compound & space group & functional & Fröhlich coupling constant αh & Frohlich parameter (electron) \\
\hline
tetragonal BaO2 & I4/mmm & r²SCAN & 7.5 & 3.2 \\